Calculations on NiSO3F (space group #14) with PBE+U yield a total spin moment of 0.00 μB per formula unit. Calculations on Ca6Mg2Sb2Te5 (space group R-3m) with r2SCAN+rVV10 yield a magnetic moment per formula unit of 0.00 μB. Calculations on CsSiF5 (space group #36) with GGA-PBE yield a total spin moment of 0.00 μB/formula unit. With PBEsol+SOC, we obtain for the tungsten hafnium titanium oxide WHfTiO6 (space group #149) (remark: another spin order may be lower) a magnetic moment per formula unit of 1.67 μB. With PBE+U, we obtain for the strontium vanadium manganese oxide Sr4VMn2O10 (space group #139) (remark: another spin order may be lower) a total magnetic moment of 7.0 μB per formula unit. Calculations on the lithium beryllium nitride LiBeN (space group #14) with r²SCAN yield a magnetic moment of 0.00 μB/formula unit. Calculations on the iron carbide Fe3C2 (space group #63) with LDA (remark: another spin order may be lower) yield a total spin moment of 3.73 μB per formula unit. With revTPSS, we obtain for double perovskite Ba2NiMoO6 (space group #225) (remark: other calculations of this phase find no net moment) a net magnetic moment of 1.98 μB per formula unit. Calculations on FeNiRh4In2 (space group P4/mmm) with r²SCAN yield a net magnetic moment of 6.35 μB/formula unit. Calculations on the cesium magnesium cobalt fluoride Cs3MgCo2F9 (space group #194) with r²SCAN (remark: another spin order may be lower) yield a total spin moment of 6.0 μB/formula unit. Calculations on the barium iron oxide Ba2FeO3 (space group #71) with r2SCAN+rVV10 (remark: other calculations of this phase find no net moment) yield a total magnetic moment per formula unit of 3.95 μB. Calculations on HfZr5FeNi (space group Fmm2) with r²SCAN (remark: another spin order may be lower) yield a magnetic moment of 1.16 μB per formula unit. Calculations on Th3Sb4 (space group I-43d) with r²SCAN yield a net moment of 0.00 μB/formula unit. With r2SCAN+rVV10, we obtain for Rb2BrCl (space group #11) a total spin moment of 0.00 μB/formula unit. Calculations on the rubidium praseodymium oxide RbPrO2 (space group #166) with r²SCAN (remark: 4f moments left out) yield a total magnetic moment of 0.00 μB/formula unit. Calculations on MoAs (space group I41md) with r²SCAN yield a magnetic moment per formula unit of 0.00 μB.